According to r2SCAN+U, LiMnScCl6 (space group P-31c) has a conduction-band effective mass of 5.20 mₑ. At the r²SCAN level, Y3Sc2GaN6 (space group #12) (remark: doubtful) shows a conduction-band effective mass of 0.31 mₑ. At the r2SCAN+D3(BJ) level, copper aluminium ditelluride (space group #6) (remark: doubtful) shows a conduction-band effective mass of 0.48 mₑ. At the r2SCAN+U level, crednerite CuMnO2 shows a conduction-band effective mass of 1.20 mₑ.